compound & space group & case & method & remark & result \\
\hline
tetragonal TiCuSiP & P4/nmm, No. 129 & - & HSE06 & doubtful: it includes the strain energy of another functional's geometry & energy of formation -0.63 eV/atom \\
FePt4 & I4/m & (101) surface, ending in half a plane of Fe over Pt & r²SCAN & - & outer atoms move out from slab middle (Fe) -0.34 Å \\
MgSnTe2 & R-3m & - & mBEEF & doubtful: it includes the strain energy of another functional's geometry & energy of formation -0.53 eV/atom \\
SmGa2 & P6/mmm & - & r²SCAN & - & unscreened plasma energy of free electrons 4.63 eV; least unscreened plasma energy over polarisations 4.14 eV; lowest plasmon 13.91 eV; sunlight absorbed by an opaque piece 51 %; daylight through a 10 nm film 28 %; width of hyperbolic range 0.00 eV \\
orthorhombic TiNi₂B₄(001) surface & Immm, No. 71 & - & r²SCAN & on (001), O next to Ni, H to B and Ni & energy of H2O's fragments side by side in r2SCAN 0.29 eV \\
orthorhombic BaAgF₄ & Cmcm, No. 63 & - & r²SCAN & - & states at the Fermi level 0.26 per eV per atom \\
BeCdSe2 & Cm & - & mBEEF & - & energy of formation -0.72 eV/atom \\
C14H10Br2Cu2N4 & P21/c & - & HSE06 & - & calculated least direct gap 1.90 eV; calculated band gap with spin-orbit coupling 1.71 eV \\
monoclinic ordered SrIn₁.₅Al₀.₅ & Cm, No. 8 & - & r²SCAN & - & elastic constant (C11) 78.3 GPa; elastic constant (C12) 27.0 GPa; elastic constant (C13) 18.9 GPa; elastic constant (C22) 77.8 GPa; elastic constant (C23) 24.4 GPa; elastic constant (C33) 78.0 GPa \\
wurtz-stannite Cu₂FeSiS₄(110) surface & - & terminated by FeS over CuS, from the bulk band edges & r²SCAN & - & surface electron affinity 4.25 eV \\
tetragonal CoNi₄Ga₅ & P4/mmm, No. 123 & - & r2SCAN+SOC & - & spin magnetisation 0.09 T \\
monoclinic HgSnSTe & P2/m, No. 10 & - & vdW-DF3-opt1 & doubtful: it includes the strain energy of another functional's geometry & energy of formation -0.23 eV/atom \\
SrYGa4 & I-4m2 & Sc substituting for Sr, 1 in 5 & HSE06 & - & density of states within about 0.4 eV of the Fermi level 0.406 states/eV per atom \\
trigonal BaCa₂P₂ & P-3m1, No. 164 & at T = 600 K & r2SCAN+rVV10 & - & frequency below which heat is carried in 100 nm grains (50%) 62 cm-1; frequency below which heat is carried in 100 nm grains (90%) 245 cm-1 \\
monoclinic Sc₄AsSb₂Bi & P2/m, No. 10 & under 0.5 GPa & PBEsol & - & density of states within about 0.2 eV of the Fermi level 0.192 states/eV per atom \\
orthorhombic La₅Pb₄(010) surface & Pnma, No. 62 & - & r²SCAN & - & surface energy 0.79 J/m2 \\
triclinic CuMn₂(PO₄)₂ & P-1, No. 2 & at T = 300 K & r2SCAN+U & - & lattice thermal conductivity within one 100 nm grain (a) 5.1 W/(m K); lattice thermal conductivity within one 100 nm grain (b) 4.6 W/(m K); lattice thermal conductivity within one 100 nm grain (c) 4.5 W/(m K) \\
orthorhombic calcium indium sulfide & Cccm, No. 66 & at T = 300 K & r²SCAN & - & lattice thermal conductivity within one 100 nm grain (a) 2.0 W/(m K); lattice thermal conductivity within one 100 nm grain (b) 0.86 W/(m K); lattice thermal conductivity within one 100 nm grain (c) 0.87 W/(m K) \\
LaZrCo & P4/nmm & - & r²SCAN & - & net moment 0.00 μB/atom \\
trigonal La₂YO₃ & P-3m1, No. 164 & - & HSE06 & - & energy of formation -2.90 eV/atom \\
monoclinic ordered In₀.₅Al₀.₅F₂ & C2/c, No. 15 & - & r²SCAN & - & mean Bader charge (In) 0.93 e; mean Bader charge (Al) 2.65 e; mean Bader charge (F) -0.89 e \\
Ta2Nb5W & I4/mmm & - & r²SCAN & - & width of hyperbolic range 0.00 eV; mean interband ε2 from 800 to 2500 nm 16 \\
trigonal V₂MoSe₂S₄ & P3m1, No. 156 & - & r2SCAN+rVV10 & - & log moment slope with log volume 0.48; hydrostatic bulk modulus 32.9 GPa \\
orthorhombic Hg₃PuO₂F₆ & Cmmm, No. 65 & - & HSE06 & - & calculated least direct gap 2.51 eV \\